Calculated properties

ZrNF (P2$_{1}$/c, monoclinic); derived from AMSET without the carriers' screening of phonons (r²SCAN's bands fitted to HSE06's, with spin-orbit coupling), and from the phonons' Boltzmann equation (r²SCAN); figure of merit zT at 600 K and optimal hole doping, with κ$_{l}$ scaled from its 300 K value 0.228